DFT results

## pyrochlore-type lanthanum zirconium oxide, electrons as charge carriers
HSE06 with spin–orbit coupling results
S at carrier concentration 1e+18 cm⁻³ and T = 600 K: -578 μV/K
S at carrier concentration 1e+19 cm⁻³ and T = 600 K: -381 μV/K
S at carrier concentration 1e+20 cm⁻³ and T = 600 K: -196 μV/K
S at carrier concentration 1e+21 cm⁻³ and T = 600 K: -71 μV/K